Calculated properties

DFT-r2SCAN run on LaPdAuGe2 (#129) finished: unit cell volume = 201.5 Å³, number of atoms in the cell = 10
MACE-MPA-0 (machine-learned potential) run on MnCoPdAu6 (#8) finished: unit cell volume (Z = 2) = 301.7 Å³, volume per atom = 16.76 Å³
DFT-HSE06 run on ZnCd3Hg2Se4Te2 (#8) finished: unit cell volume = 721.9 Å³, number of atoms in the cell = 24
rev-vdW-DF2 run on SnP2Se6 (#146) finished: unit cell volume (hexagonal axes, Z = 3) = 696.6 Å³